{"formula": "tetragonal HfPt₅Ga₂", "sg": "I4/mmm, No. 139", "xc": "r2SCAN meta-GGA", "total magnetization per formula unit [μB]": 0.00}
{"formula": "hexagonal manganese monoantimonide", "sg": "P6₃/mmc, No. 194", "xc": "DFT (PBE)", "total magnetization per formula unit [μB]": 3.20}
{"formula": "tetragonal TbCoSi₃", "sg": "I4mm, No. 107", "xc": "r2SCAN meta-GGA", "remark": "4f moments left out", "total magnetization per formula unit [μB]": 0.00}
{"formula": "Mg7ZnGe8As12P4", "sg": "P1", "xc": "r2SCANh", "total magnetization per formula unit [μB]": 0.00}
{"formula": "Ni3Cu", "sg": "P-6m2", "xc": "r2SCAN meta-GGA", "total magnetization per formula unit [μB]": 1.99}
{"formula": "monoclinic distrontium magnesium disilicate", "sg": "P2₁/c, No. 14", "xc": "HSE06 hybrid DFT", "total magnetization per formula unit [μB]": 0.00}
{"formula": "triclinic Li₂MnV(P₂O₇)₂", "sg": "P1, No. 1", "xc": "r2SCAN+U", "total magnetization per formula unit [μB]": 6.00}
{"formula": "monoclinic TlAuSe₃", "sg": "C2/c, No. 15", "xc": "r2SCAN+rVV10", "total magnetization per formula unit [μB]": 0.00}